- C10H10N12NiO2 (P21/c): r2SCAN+rVV10 net moment 2.00 μB/formula unit
- cubic perovskite PdSrH₃: r2SCAN net moment 0.00 μB/formula unit
- RuRh3Ni2 (C2/m): PBEsol (remark: another spin order may be lower) net moment 0.60 μB/formula unit
- schafarzikite (FeSb₂O₄): vdW-DF-cx (remark: in its own antiferromagnetic order) net moment 0.00 μB/formula unit